Computed values

crystal	symmetry	theory	result
Li5Zr2	R-3m	r2SCAN	cell volume V (hexagonal axes) 421.4 Å³; number of atoms in the cell 21
YAl2N3	P3m1	CHGNet 0.3.0+D3(BJ) (machine-learned potential)	cell volume V 77.02 Å³; number of formula units Z 1